Simulation summary

According to r²SCAN, ScPd9Te2 [P4/mmm] has an interband ε2 at 3 eV of 13 and an interband ε2 at 5 eV of 7.2.

According to GLLB-SC, Zn2Cd4Se3Te3 [Cm] has a harmonic mean of the directional hole effective masses of 0.209 m_e.

According to r2SCAN+rVV10 with HSE06 band edges, the S vacancy in SbS2 [C2/m] (on the 4i (0.49, 0, 0.68) site) (remark: further charges may be stable) has a zero-phonon line energy E_ZPL for capture of an electron by the defect with charge +1 of 1.14 eV, a relaxation energy E_rel (electron capture, initial charge +1) of 0.16 eV, a mean phonon energy ħω for electron capture at q = +1 of 26 meV, a lower-bound Huang-Rhys factor for capture of an electron by the defect with charge +1 of 6.1, a classical NMP barrier (e⁻ capture, initial charge state +1) of 1.48 eV and a vertical emission energy for radiative electron capture by the +1 state of 0.98 eV.

At the r²SCAN level, Li3AlSiO5 [Pna21] shows an energy spacing of the two uppermost valence bands of 0.00 eV.

According to r2SCAN, against HSE06's band edges, interstitial Cl in ScAl3O6 [R3] has an EC − ED of 4.09 eV, an acceptor energy level EA measured from the top of the valence band of 3.05 eV and a deepest defect level measured from the nearest band edge of 3.05 eV.

According to r²SCAN, MgNiO2 [I41/amd] (+2% biaxial strain in (001), no Poisson relaxation) (remark: not the ground state) has a wavenumber of the lowest-lying optical phonon at the Brillouin zone centre (negative if imaginary) of 189.2 cm⁻¹.

At the r²SCAN level, Ti2NiPtSn2 [Pm] shows a bulk modulus B of 143 GPa.

According to r²SCAN, Rb2SrF4 [Pbca] has a hull distance of 49 meV per atom, a cohesive energy of 4.38 eV atom⁻¹ and a mass per unit volume of 3.59 g cm⁻³.

According to r2SCAN+rVV10, C4H2P2OCl4 [P-421m] has an ab-plane effective electron mass of 4.6 m_e.

At the r²SCAN level, Y3Mg9Rh2 [Immm] shows a dNN(Mg–Rh) of 2.72 angstrom, a dNN(Y–Rh) of 2.81 angstrom, a distance between nearest magnesium atoms of 2.82 angstrom and a dNN(Y–Mg) of 3.27 angstrom.

At the r2SCAN+rVV10 level, monolayer Bi2Se3 on Y(0001) (remark: the sheet didn't stay whole) shows an ideal work of separation (unrelaxed) of 5.240 J m⁻², an equilibrium interlayer distance deq of 1.864 angstrom, a work function Φ of the contact of 3.368 eV and a vacuum level change (sheet-covered minus bare surface) of 1.419 eV.

According to r²SCAN, ordered Ta0.5Nb0.5Ir3 [P-6m2] ((0001) in-plane biaxial strain of +3%) has a density of states within about 0.2 eV of the Fermi energy of 0.384 states/eV per atom, a strain energy per atom of 53.80 meV per atom and a half-trace of the in-plane stress tensor (compression negative) of 17.91 GPa.

According to r²SCAN, Nb4MoSn2Si [I4/mcm] has a DOS(EF) (with SOC) of 0.64 per eV per atom.

At the PBEsol level, PbSiP2 [I-42d] shows a wavenumber of the lowest-lying optical phonon at the Brillouin zone centre (negative if imaginary) of 47.95 cm⁻¹.

At the PBEsol level, HfNb5Mo6 [P-3m1] shows a cell volume per atom of 16 A^3/atom.

According to r2SCAN+rVV10 with HSE06 band edges, trigonal HfS2(0001) deposited on orthorhombic RuSb2(110) has a valence band offset (HfS2 relative to RuSb2) of -0.973 eV and a conduction band offset (HfS2 relative to RuSb2) of 0.352 eV.

At the r2SCAN+rVV10 level, hexagonal Ti(0001) on top of TaN(10-10) (P-6m2), fit 3 shows a work of separation per unit area of 4.62 J m⁻², a shortest nearest-neighbor distance across the interface of 1.91 angstrom and a work function of Ti minus that of TaN of -0.752 eV.

According to r2SCAN+U+rVV10, Cs2MnAuBr6 [I4/mmm] has an ab-plane effective electron mass of 0.36 m_e and a me* along c of 15 m_e.

According to r2SCAN+rVV10, Ag(111) on K-ended KMgF3(001) (cubic perovskite structure) (remark: this method failed a lab check: a work of adhesion's change between two substrates) has an interface separation energy of 0.310 J m⁻², a min(W_sep, 2γ_metal) of 0.314 J m⁻² and a contact angle θ of 138 degrees.

At the r²SCAN level, La3Zn2Ga [Cmmm] shows a 4s orbital population per Ga atom (occupied states) of 1.2, a centroid of the occupied Ga 4s PDOS (EF = 0) of -5.84 eV, a 4p orbital population per Ga atom (occupied states) of 2.1 and a centroid of the occupied Ga 4p PDOS (EF = 0) of -1.32 eV.

At the r2SCAN+rVV10 level, aluminium oxychloride (AlOCl) [Pmmn] shows a Pugh ratio (K/G) of 1.41, a longitudinal wave velocity of 5.98 km/s, a transverse acoustic velocity of 3.61 km/s, a mean sound speed of 3.99 km/s, a Debye temperature TD of 485 K and a κL,min of 1.2 W/(m·K).

According to r²SCAN, Y2PdAg [Fm-3m] has a mass per unit volume of 7.214 g cm⁻³, an average distance from each atom to its closest neighbor of 3.083 angstrom, an a of 7.120 angstrom and a mean Y-site bond distance (CN = 8) of 3.083 angstrom.

At the r²SCAN level, the neutral B vacancy in CaRu2Zn2B [P4/mmm] (24-atom supercell, elemental reference states) shows an E_form of 2.4 eV.

At the r2SCAN+rVV10 level, Bi3InS6 [P21/m] shows a rigidity modulus of 20.3 GPa, a modulus of elasticity of 51.2 GPa, a Poisson's ratio of 0.26, a mass per unit volume of 6.31 g cm⁻³, an inverse volume compressibility of 33.3 GPa and a universal elastic anisotropy index of 1.4.

At the r2SCAN+rVV10 level, GeSb4S7 [P21/m] shows an effective mass of holes in the b direction of 0.95 m_e, an a-axis hole effective mass of 1.1 m_e and an out-of-plane hole effective mass (⊥ ab) of 6.0 m_e.

At the PBEsol level, Ti4GeBCP [P3m1] (1:1 superlattice) shows a theoretical Eg of 0.0 eV.

At the r2SCAN+rVV10 level, RbTcHCl6 [P1] shows an average spin moment ms per Tc site including the moments it induces of 3 μ_B.

At the HSE06 level, KMnCrCl6 [P-31c] shows a maximum absolute local magnetic moment on Mn (atomic-sphere integration) of 4.50 μ_B and a maximum absolute local magnetic moment on Cr (atomic-sphere integration) of 2.78 μ_B.

At the r²SCAN level, VRh2Cu [Pmmn] shows a principal EFG component Vzz at the Cu site of 0.48 ×10²¹ V/m², an asymmetry parameter η of the Cu EFG tensor of 0.65, an absolute value of eQV_zz/h at the copper nucleus of 2.53 MHz and a highest zero-field quadrupole resonance frequency of the Cu nuclei of 1.35 MHz.

At the PET-OMAD-S (machine-learned potential) level, LiVF6 [C2/m] (-2.4% uniaxial strain along [001]) shows a cell volume per atom of 13 A^3/atom.

According to r²SCAN, AgAuF4 [Fddd] has an average Ag Bader charge of 0.86 e, an average Au Bader charge of 1.54 e and an average F Bader charge of -0.60 e.

At the r2SCAN+rVV10 level, the (010) face of RbTmBr4 [C2/c] shows an E_surf of 0.2 J m⁻².